* Sr13Bi6O4 in Cm, No. 8: r²SCAN volume of the unit cell (Z = 2) 1419 Å³
* Sb2S5 in C2/m, No. 12: GGA-PBEsol volume of the unit cell (14 atoms) 319.5 Å³
* OsGaAl in P4/nmm, No. 129: r2SCAN+rVV10 volume of the unit cell (Z = 2) 83.04 Å³
* Co2PtNi4 in Imm2, No. 44: r²SCAN volume of the unit cell 159.8 Å³, number of formula units Z 2
* BiVN2F2 in Cmmm: MACE-MPA-0 (machine-learned potential) volume of the unit cell 174.7 Å³, number of formula units Z 2
* TaNiAs in Pnma, No. 62: r²SCAN volume of the unit cell 168.4 Å³, number of formula units Z 4
* Ca2In2Se5 in P-3m1: r2SCAN+D3(BJ) volume of the unit cell (Z = 1) 255.6 Å³
* CoTiO2(OH)3 in P1: r2SCAN+rVV10 volume of the unit cell 170.8 Å³, number of formula units Z 2